- KCdYF6 (P312): HSE06 hybrid DFT volume of the conventional unit cell (9 atoms) 170.8 Å³, volume per atom 18.97 Å³
- BeZnGe2As4 (I-4): PET-OMat-S (machine-learned potential) unit cell volume (16 atoms) 350.1 Å³
- BaGa2Ge2O8 (C2/c): r2SCAN meta-GGA volume of the unit cell 1644 Å³, number of atoms in the cell 104
- Al2ZrO5 (Cmcm): MACE-MPA-0 (machine-learned potential) unit cell volume (32 atoms) 369.8 Å³
- cubic La2O3 (Ia-3): MACE-MPA-0 (machine-learned potential) unit cell volume (80 atoms) 1481 Å³
- Li2TiSiO5 (P4/nmm): r2SCAN meta-GGA unit cell volume (Z = 2) 181.4 Å³
- K2Cd(CN)4 (Fd-3m): PBE0 unit cell volume 2182 Å³, number of formula units Z 8
- CdMgS2 (Cmc2_1): HSE06 hybrid DFT unit-cell volume 359.2 Å³, number of formula units Z 4, volume per atom 22.45 Å³
- SrAlSn (P6_3/mmc): r2SCAN meta-GGA cell volume (Z = 4) 345.7 Å³
- Mg3YTe4 (Cmmm): optPBE-vdW unit cell volume 451.9 Å³, number of formula units Z 2, volume per atom 28.25 Å³
- Ge4AlInN2 (P-6m2): DFT-LDA volume of the unit cell 130.9 Å³, number of formula units Z 1, volume per atom 16.37 Å³
- In2CCl2 (P-3m1): DFT (PBEsol) cell volume V (5 atoms) 102.2 Å³
- LuNi4Ga (F-43m): r2SCAN meta-GGA cell volume V 313.4 Å³, number of formula units Z 4, volume per atom 13.06 Å³
- RbInW2O8 (P-3m1): HSE06 hybrid DFT volume of the unit cell (Z = 1) 233.9 Å³, volume per atom 19.49 Å³
- Th2Si (I4/mcm): r2SCAN meta-GGA unit cell volume (12 atoms) 327.1 Å³
- Au3Ag (Pmm2): vdW-DF-cx cell volume V (4 atoms) 68.22 Å³
- TaVS5 (Pm): PET-OMAD-S (machine-learned potential) unit cell volume 145.3 Å³, number of atoms in the cell 7
- Sr4AuZn3 (Pmm2): DFT (PBEsol) cell volume 236.8 Å³, number of formula units Z 1
- VPdAu (Pmmn): r2SCAN meta-GGA volume of the conventional unit cell 92.94 Å³, number of formula units Z 2, volume per atom 15.49 Å³
- Li2PtAl3O6 (R-3m): r2SCAN meta-GGA cell volume V (hexagonal axes, 72 atoms) 632.2 Å³
- Hf4Mo3Mn5 (P-6m2): r2SCAN meta-GGA unit cell volume 201.0 Å³, number of formula units Z 1, volume per atom 16.75 Å³
- La2FeAlO6 (R-3): DFT (PBE) (remark: not the ground state) unit-cell volume (hexagonal axes) 354.9 Å³, number of atoms in the cell 30
- ThIrSb (F-43m): r2SCAN meta-GGA unit-cell volume (Z = 4) 305.8 Å³, volume per atom 25.48 Å³
- V2NH (P-3m1): r2SCAN meta-GGA unit-cell volume 32.68 Å³, number of atoms in the cell 4
- InGa3Sn3 (R-3): r2SCAN meta-GGA volume of the conventional unit cell (hexagonal axes, 42 atoms) 1010 Å³
- Ba2Mg3Ga (R-3m): HSEsol unit cell volume (hexagonal axes, Z = 3) 545.5 Å³
- gold diantimonide (Fm-3m): AM05 unit cell volume 311.0 Å³, number of atoms in the cell 12
- KLaHf2O6 (Fm-3m): DFT (PBEsol) volume of the conventional unit cell (40 atoms) 545.4 Å³
- fluorite-type tin dioxide (Fm-3m): DFT-LDA volume of the unit cell 131.4 Å³, number of formula units Z 4, volume per atom 10.95 Å³
- RbAuClF2 (C2/m): r2SCAN meta-GGA unit-cell volume 481.6 Å³, number of atoms in the cell 20
- YPdAu4 (F-43m): r2SCAN meta-GGA unit cell volume (Z = 4) 457.9 Å³, volume per atom 19.08 Å³
- GdPt (Pnma): r2SCAN meta-GGA volume of the conventional unit cell 180.9 Å³, number of formula units Z 4